First-principles data

| Crystal | Symmetry | Method | Remark | Result |
|---|---|---|---|---|
| NbRuCuAl | F-43m | hybrid DFT (HSE06) | - | unit cell volume (Z = 4) 229.5 Å³ |
| antifluorite Mg2Ge | Fm-3m | PBE0 | - | volume of the unit cell (12 atoms) 259.3 Å³; volume per atom 21.61 Å³ |
| PdSn4 | Ccce | PET-OMat-S (machine-learned potential) | - | unit-cell volume (20 atoms) 498.0 Å³ |
| ordered Ga0.25Al0.75Sb | P-4m2 | DFT (LDA) | - | unit-cell volume (8 atoms) 228.5 Å³ |
| Sn3Bi2 | P-3m1 | DFT-PBE | - | cell volume V 169.9 Å³; number of formula units Z 1 |
| PdAlSn | F-43m | DFT (LDA) | - | unit cell volume 229.9 Å³; number of atoms in the cell 12 |
| EuGa2Se4 | Cccm | r²SCAN+rVV10 | - | volume of the unit cell 723.8 Å³; number of atoms in the cell 28 |
| In2GeO | R-3m | DFT-PBEsol | - | unit cell volume (hexagonal axes, 24 atoms) 452.9 Å³; volume per atom 18.87 Å³ |
| Li2Pd2H3 | Cmmm | DFT (r2SCAN) | - | volume of the unit cell (14 atoms) 122.6 Å³ |
| Sc2YAlN4 | P4mm | DFT-PBEsol | doubtful: it relaxed to a cell whose proportions differ from the given one's by over 8% | cell volume 92.40 Å³; number of formula units Z 1 |
| Co2Ni2Al3 | R-3m | MEAM (force field) | - | volume of the conventional unit cell (hexagonal axes, Z = 3) 270.2 Å³ |
| RhCu2Al3 | Fmm2 | DFT-PBEsol | - | conventional cell volume 332.3 Å³; number of formula units Z 4 |
| Ti5In | P2/m | OFR2 | - | volume of the unit cell (6 atoms) 104.9 Å³ |
| rock-salt MnO | Fm-3m | DFT (r2SCAN) | - | conventional cell volume (8 atoms) 86.16 Å³ |
| CuAgZnSiSe4 | I-4 | PET-OMat-S (machine-learned potential) | - | unit cell volume 373.3 Å³; number of formula units Z 2 |
| Mo3B2 | P4/mbm | DFT-PBEsol | - | unit-cell volume (10 atoms) 112.1 Å³ |
| Y3Sc2InN6 | Pmm2 | MACE-MPA-0 (machine-learned potential) | - | unit cell volume (12 atoms) 160.9 Å³ |
| TiRu4Si3 | Im-3m | DFT (r2SCAN) | - | volume of the unit cell (16 atoms) 203.7 Å³; volume per atom 12.73 Å³ |
| WReO6 | Cmmm | DFT (r2SCAN) | - | volume of the conventional unit cell 712.9 Å³; number of atoms in the cell 48 |
| Pb2CdSeS2 | C2/c | SevenNet-0 (machine-learned potential) | - | unit cell volume (24 atoms) 624.2 Å³ |
| MgGeN2 | P3m1 | DFT-PBEsol | - | volume of the conventional unit cell 47.89 Å³; number of formula units Z 1; volume per atom 11.97 Å³ |
| MgHfPd2 | Fm-3m | rVV10 | - | unit cell volume (Z = 4) 281.8 Å³ |
| CdMg2S2Se | R3m | DFT-PBEsol | - | volume of the conventional unit cell (hexagonal axes) 439.1 Å³; number of formula units Z 3 |
| Co5Al2 | R-3m | hybrid DFT (HSE06) | doubtful | cell volume (hexagonal axes) 256.7 Å³; number of formula units Z 3 |
| diamond cubic Si | - | revPBE | - | unit cell volume (8 atoms) 164.5 Å³ |
| Mo2NiGa | F-43m | r²SCAN-L | - | cell volume V 229.2 Å³; number of formula units Z 4 |
| MgZnO2 | P-6m2 | MACE-MPA-0 (machine-learned potential) | - | cell volume V 46.16 Å³; number of formula units Z 1 |
| La5YMo2O12 | P1 | DFT-PBEsol | not the ground state | volume of the conventional unit cell 307.9 Å³; number of atoms in the cell 20; volume per atom 15.39 Å³ |
| ordered Mg0.5Hg0.5SnAsP | C2 | HSEsol | - | cell volume 413.0 Å³; number of atoms in the cell 16 |
| PdInSn4 | P4/mmm | WC | - | cell volume (6 atoms) 155.0 Å³ |
| N2O5 | P63/mmc | r²SCAN+rVV10 | - | conventional cell volume 201.7 Å³; number of atoms in the cell 14; volume per atom 14.41 Å³ |
| SbSCl9 | R-3m | r²SCAN+rVV10 | - | conventional cell volume (hexagonal axes, 66 atoms) 1735 Å³ |